{"formula": "Ti3Ru4Zn", "sg": "P4/mmm", "xc": "DFT (r2SCAN)", "bulk modulus [GPa]": 221}
{"formula": "AuAgF₆", "sg": "P312, no. 149", "xc": "SevenNet-0 (machine-learned potential)", "bulk modulus [GPa]": 28}